Calculated properties

Formula; Space group; Case; Method; Remark; Result
Y3CSb; Cmmm; -; r²SCAN; -; "field gradient Vzz (C) -0.48 ×10²¹ V/m²; field gradient's asymmetry (C) 0.04; field gradient Vzz (Sb) 3.27 ×10²¹ V/m²; field gradient's asymmetry (Sb) 0.01; quadrupole coupling size (Sb) 43.0 MHz; highest NQR line (Sb) 12.9 MHz"
Ca2LaAg3; P4/mmm; -; r²SCAN; -; "states at the Fermi level per eV per atom of its element (Ca 3d) 0.72; states at the Fermi level per eV per atom of its element (La 5d) 1.42; states at the Fermi level per eV per atom of its element (La 4f) 0.17; states at the Fermi level per eV per atom of its element (Ag 4d) 0.052"
Ca3MnNb3N8; R-3m; -; r²SCAN; -; "states at the Fermi level per eV per atom of its element (Ca 3d) 0.13; states at the Fermi level per eV per atom of its element (Mn 3d) 0.16; states at the Fermi level per eV per atom of its element (Nb 4d) 0.42; states at the Fermi level per eV per atom of its element (N 2p) 0.069"
RbFeBP2O8(OH); P2_1/c; -; r2SCAN+U; -; distance to the next valence band of its spin 0.01 eV
Zr2Te(100); C2/m; outermost layer Te, subsurface Zr; r2SCAN+rVV10; -; surface energy 1.04 J/m2
BaLaFeO4; Pnma; -; HSE; -; "sizes of the largest moments within atomic spheres (Fe) 3.79 μB; sizes of the largest moments within atomic spheres (O) 0.20 μB"
Ca5Ga6O14; Cmc2_1; -; r²SCAN; -; computed band gap 3.83 eV
VMoIr2; P4/mmm; Mössbauer hyperfine parameters of 193Ir; r²SCAN; -; isomer shift against Ir metal (Ir) 1.20 mm/s
CaLaCuFeO6; Pc; -; r2SCAN+U; -; "shear modulus 72.5 GPa; Young's modulus 190 GPa; Poisson ratio 0.31; density 5.86 g/cm³; hydrostatic bulk modulus 164 GPa; universal anisotropy index 0.21"
Ti2TaCo; P4/mmm; -; r2SCAN with spin–orbit coupling; -; "orbital moments (spins along c, Ti) -0.004 μB; orbital moments (spins along c, Co) 0.045 μB; orbital moments (spins along a, Ta) 0.001 μB; orbital moments (spins along a, Co) 0.047 μB"
ScMg2Zn; I4/mmm; -; r²SCAN; -; mean energy of a set of vacancies 1.27 eV
alpha-yttrium sulfide fluoride; P4/nmm; -; r²SCAN; -; "band gap's slope at 300 K (by vibrations at a fixed lattice) -0.38 meV/K; band gap's zero point shift (by vibrations at a fixed lattice) -167 meV; band gap's shift at 300 K (by vibrations at a fixed lattice) -227 meV"
CuAgAl2C2O2Cl8; P1; +1.5% [010] uniaxial strain; PET-OMat-S+D3(BJ) (machine-learned potential); -; volume 23.9 Å³/atom
SrLa2Ga6; P6/mmm; -; r²SCAN; -; "interband ε2 (0.5 eV) 30; interband ε2 (0.75 eV) 23; interband ε2 (1 eV) 21; interband ε2 (1.25 eV) 18; interband ε2 (1.5 eV) 23; interband ε2 (2 eV) 12"
CuZnScO3; R3m; -; HSE; -; magnetic moment 0.00 μB/atom
glassy Te0.54Ge0.46; -; -; r2SCAN+rVV10; "a learned potential made the glass; its conductivities tend to be high"; "Cahill-Pohl minimum thermal conductivity at 300 K 0.31 W/(m K); Cahill-Pohl minimum thermal conductivity at high temperature 0.31 W/(m K); longitudinal speed of sound 2.61 km/s; transverse speed of sound 1.41 km/s"